DFT results

gold titanium nitride AuTi$_{3}$N$_{2}$ (P6$_{3}$/mmc) by r²SCAN → L* value 80, a* coordinate in CIELAB color space 1, CIELAB yellow-blue coordinate b* -2, metric chroma C*$_{ab}$ 3
titanium aluminum oxide Ti$_{3}$AlO (Cmcm) by r²SCAN → L* value 78, a* coordinate in CIELAB color space -1, CIELAB yellow-blue coordinate b* 2, metric chroma C*$_{ab}$ 3
Sc$_{4}$NbRh$_{5}$ intermetallic (P4/mmm) by r²SCAN → L* value 74, a* coordinate in CIELAB color space 5, CIELAB yellow-blue coordinate b* 15, metric chroma C*$_{ab}$ 16
lanthanum magnesium rhodium silicide La$_{2}$MgRh$_{3}$Si$_{4}$ (P$\bar{4}$m2) by r²SCAN → L* value 74, a* coordinate in CIELAB color space 3, CIELAB yellow-blue coordinate b* 7, metric chroma C*$_{ab}$ 8
La$_{2}$Au$_{3}$ZnAl$_{4}$ intermetallic (P$\bar{4}$m2) by r²SCAN → L* value 76, a* coordinate in CIELAB color space -3, CIELAB yellow-blue coordinate b* 0.00, metric chroma C*$_{ab}$ 3
Ba$_{2}$GaGeAs (P2$_{1}$/m) by r2SCAN+rVV10 → L* value 68, a* coordinate in CIELAB color space 0.00, CIELAB yellow-blue coordinate b* 1, metric chroma C*$_{ab}$ 1
GaVS2 (P-6m2) by r²SCAN → L* value 77, a* coordinate in CIELAB color space -2, CIELAB yellow-blue coordinate b* -6, metric chroma C*$_{ab}$ 6
Sc$_{4}$GeSbTe$_{2}$ (P2/m) by r²SCAN → L* value 69, a* coordinate in CIELAB color space 3, CIELAB yellow-blue coordinate b* 4, metric chroma C*$_{ab}$ 5
Ag15In4Sb (P4/mmm) by r²SCAN → L* value 90, a* coordinate in CIELAB color space 3, CIELAB yellow-blue coordinate b* 8, metric chroma C*$_{ab}$ 9
Ti2InC (R-3m) by r²SCAN → L* value 77, a* coordinate in CIELAB color space -1, CIELAB yellow-blue coordinate b* 1, metric chroma C*$_{ab}$ 2
magnesium zirconium tantalum nitride Mg$_{4}$ZrTa$_{3}$N$_{8}$ (R$\bar{3}$m) by r²SCAN → L* value 41, a* coordinate in CIELAB color space 29, CIELAB yellow-blue coordinate b* -20, metric chroma C*$_{ab}$ 35
hafnium nickel zinc antimonide HfNi$_{2}$ZnSb$_{2}$ (I$\bar{4}$2d) by r²SCAN → L* value 75, a* coordinate in CIELAB color space -2, CIELAB yellow-blue coordinate b* 1, metric chroma C*$_{ab}$ 2